First-principles data

Compound  Symmetry  Theory  Result
Ti₇WN₈  Fm3̄m  DFT-r2SCAN  density 6.86 g/cm³; cohesive energy 6.65 eV/atom; states at Fermi level 0.41 per eV per atom
Sr2FeN2  C2/m  DFT-r2SCAN  largest spin moment within a sphere 2.59 μB
ScZr2Cu  P4mm  DFT-r2SCAN  resistivity times mean free path along worst axis 21.3 ×10⁻¹⁶ Ω m²; spin polarisation of current -14 %
Hf2NbAlC4  Pmmm  r²SCAN+SOC  formation energy -0.61 eV/atom